With DFT (PBEsol), we obtain for NbSi7C4Ge4 (P3m1) a volume of the unit cell (16 atoms) of 234.5 Å³ and a volume per atom of 14.66 Å³.
With DFT (PBEsol), we obtain for ordered Pb2Se2.5S0.5 (C2/m) a volume of the conventional unit cell (20 atoms) of 557.3 Å³.
Calculations on TiAl2 (Cmcm) with DFT (PBEsol) yield a unit cell volume of 189.9 Å³ and a number of atoms in the cell of 12.
Calculations on Sc5P4Se (Immm) with DFT (r2SCAN) yield a volume of the unit cell (Z = 2) of 382.9 Å³.
Calculations on scheelite-type CaMoO4 with DFT (LDA) yield a cell volume V of 291.3 Å³, a number of atoms in the cell of 24 and a volume per atom of 12.14 Å³.
With PET-MAD-S 1.6 (machine-learned potential), we obtain for WO3 (P4/nmm) a cell volume of 111.1 Å³ and a number of formula units Z of 2.
With vdW-DF3-opt2, we obtain for CsNa2RhCl6 (R-3) a unit cell volume (hexagonal axes) of 899.9 Å³, a number of formula units Z of 3 and a volume per atom of 30.00 Å³.
With DFT (PBEsol), we obtain for ordered AlTa0.5Nb0.5Se4 (Immm) a unit cell volume of 542.9 Å³, a number of atoms in the cell of 24 and a volume per atom of 22.62 Å³.